Computed values

Fe2Ni5 (space group C2/m) by MACE-MPA-0 (machine-learned potential) -> unit cell volume 157.3 Å³, number of atoms in the cell 14
YB5C (space group P4mm) by PBEsol -> cell volume V (7 atoms) 65.59 Å³